First-principles data

With DFT (r2SCAN), we obtain for hexagonal ZrScGe [#189] an energy above hull of 51 meV/atom, a cohesive energy of 5.29 eV/atom, a states at Fermi level of 0.71 per eV per atom, an unenhanced Sommerfeld coefficient of 5.04 mJ/(mol K²) and a density of 5.73 g/cm³.
With DFT (r2SCAN), we obtain for orthorhombic Ga<sub>2</sub>Ca<sub>3</sub>Sr [#26] an energy above hull of 33 meV/atom, a cohesive energy of 2.65 eV/atom, a states at Fermi level of 0.77 per eV per atom, an unenhanced Sommerfeld coefficient of 10.92 mJ/(mol K²) and a density of 3.11 g/cm³.
Calculations on Heusler Co<sub>2</sub>TiGe (biaxially strained by +2% in the (110) plane) with PBEsol+DMFT yield an electronic heat capacity coefficient γ of 27.700 mJ/(mol K²).
Calculations on HfFe4Zr [F-43m] (+1% uniaxial strain along [001]) with PBEsol+DMFT yield an electronic heat capacity coefficient γ of 54.072 mJ/(mol K²).